Q: What does r2SCAN give for Sc8Te in I4/mmm, tetragonal?
A: The net magnetic moment is 0.03 μB/atom.

Task: estimate the r2SCAN result for Ti3Pd4Zn4 in Immm, orthorhombic.
Answer: net magnetic moment 0.00 μB/atom

Q: What does r2SCAN give for Bi5Ir3Mo12O48 in R3, rhombohedral?
A: The net magnetic moment is 0.00 μB/atom.

Task: estimate the r2SCAN result for double perovskite Ba2CuOsO6.
Answer: net magnetic moment 0.23 μB/atom